Calculated properties

Within r²SCAN with HSE06 band edges, H in an interstitial position (H_i) in thulium dititanate (Tm2Ti2O7) (space group Fd-3m) (at the defect's most favorable μ limit) (remark: further charges may be stable) is found to have a defect formation energy with EF halfway between the VBM and CBM of 0.43 eV.

Within r²SCAN with HSE06 band edges, Ge on the P site (Ge_P) in P14Sr3 (space group P2_1/c) (site 4e, (x, y, z) = (0.38, 0.71, 0.73), μ limit with the lowest defect E_form) is found to have a defect formation energy with EF halfway between the VBM and CBM of 0.67 eV.